Computed values

| Crystal | Space group | Case | Method | Result |
|---|---|---|---|---|
| SnPO3F | P21/c | interstitial H, in the growth that favours it most | r²SCAN+rVV10 with HSE06 band edges | formation energy in the +1 charge state with the Fermi level at the valence band maximum -0.30 eV; formation energy in the -1 charge state with the Fermi level at the valence band maximum 3.70 eV |
| trigonal thallium platinum selenide (TlPt₂Se₃) | P3̄m1 | - | G0W0@r²SCAN | calculated Eg^G₀W₀ 0.65 eV |